La₅Sc₂Mg (space group No. 107) by DFT-r2SCAN -> formation energy per atom 0.05 eV atom⁻¹